r2SCAN gives Ba3Ga2Al3 (space group P6_3/mmc, No. 194) a vibrational free energy (50 K) of 23 meV/atom, a vibrational free energy (100 K) of 17 meV/atom, a vibrational free energy (200 K) of -9 meV/atom, a vibrational free energy (298 K) of -46 meV/atom, a vibrational free energy (600 K) of -203 meV/atom and a vibrational free energy (1000 K) of -472 meV/atom.
r2SCAN+U predicts that Mg30ZnFeO32 (space group P4/mmm) has a vibrational free energy (50 K) of 73 meV/atom, a vibrational free energy (100 K) of 73 meV/atom, a vibrational free energy (200 K) of 68 meV/atom, a vibrational free energy (298 K) of 57 meV/atom, a vibrational free energy (600 K) of -11 meV/atom and a vibrational free energy (1000 K) of -157 meV/atom.
r2SCAN predicts that Pb3P4O13 (space group P-1, No. 2) has a vibrational free energy (50 K) of 84 meV/atom, a vibrational free energy (100 K) of 82 meV/atom, a vibrational free energy (200 K) of 69 meV/atom, a vibrational free energy (298 K) of 50 meV/atom, a vibrational free energy (600 K) of -40 meV/atom and a vibrational free energy (1000 K) of -212 meV/atom.
r2SCAN+rVV10 gives KLiTiSe3 (space group C2/c, No. 15) a vibrational free energy (50 K) of 29 meV/atom, a vibrational free energy (100 K) of 24 meV/atom, a vibrational free energy (200 K) of 1 meV/atom, a vibrational free energy (298 K) of -32 meV/atom, a vibrational free energy (600 K) of -177 meV/atom and a vibrational free energy (1000 K) of -428 meV/atom.
r2SCAN predicts that ZnScRhO4 (space group Imma) has a vibrational free energy (50 K) of 68 meV/atom, a vibrational free energy (100 K) of 67 meV/atom, a vibrational free energy (200 K) of 60 meV/atom, a vibrational free energy (298 K) of 45 meV/atom, a vibrational free energy (600 K) of -36 meV/atom and a vibrational free energy (1000 K) of -198 meV/atom.
r2SCAN gives β-PbTeO3 a vibrational free energy (50 K) of 50 meV/atom, a vibrational free energy (100 K) of 46 meV/atom, a vibrational free energy (200 K) of 28 meV/atom, a vibrational free energy (298 K) of 1 meV/atom, a vibrational free energy (600 K) of -119 meV/atom and a vibrational free energy (1000 K) of -336 meV/atom.
r2SCAN gives BaZrWO6 (space group P-31c) a vibrational free energy (50 K) of 64 meV/atom, a vibrational free energy (100 K) of 61 meV/atom, a vibrational free energy (200 K) of 48 meV/atom, a vibrational free energy (298 K) of 28 meV/atom, a vibrational free energy (600 K) of -70 meV/atom and a vibrational free energy (1000 K) of -256 meV/atom.
r2SCAN predicts that Sr2Fe3O3S2 (space group Pbam, No. 55) has a vibrational free energy (50 K) of 42 meV/atom, a vibrational free energy (100 K) of 40 meV/atom, a vibrational free energy (200 K) of 25 meV/atom, a vibrational free energy (298 K) of 0.0 meV/atom, a vibrational free energy (600 K) of -116 meV/atom and a vibrational free energy (1000 K) of -328 meV/atom.
r2SCAN+U gives Ba2MnTeO6 (space group Fm-3m, No. 225) a vibrational free energy (50 K) of 55 meV/atom, a vibrational free energy (100 K) of 53 meV/atom, a vibrational free energy (200 K) of 41 meV/atom, a vibrational free energy (298 K) of 21 meV/atom, a vibrational free energy (600 K) of -79 meV/atom and a vibrational free energy (1000 K) of -269 meV/atom.
r2SCAN predicts that NaZnSiO3(OH) (space group P2_12_12_1, No. 19) has a vibrational free energy (50 K) of 104 meV/atom, a vibrational free energy (100 K) of 103 meV/atom, a vibrational free energy (200 K) of 94 meV/atom, a vibrational free energy (298 K) of 79 meV/atom, a vibrational free energy (600 K) of 1 meV/atom and a vibrational free energy (1000 K) of -151 meV/atom.
r2SCAN gives AlTaO4 (space group P2_1/c, No. 14) a vibrational free energy (50 K) of 77 meV/atom, a vibrational free energy (100 K) of 76 meV/atom, a vibrational free energy (200 K) of 69 meV/atom, a vibrational free energy (298 K) of 56 meV/atom, a vibrational free energy (600 K) of -18 meV/atom and a vibrational free energy (1000 K) of -170 meV/atom.
r2SCAN gives TlAgS (space group Pnma, No. 62) a vibrational free energy (50 K) of 16 meV/atom, a vibrational free energy (100 K) of 5 meV/atom, a vibrational free energy (200 K) of -32 meV/atom, a vibrational free energy (298 K) of -80 meV/atom, a vibrational free energy (600 K) of -271 meV/atom and a vibrational free energy (1000 K) of -584 meV/atom.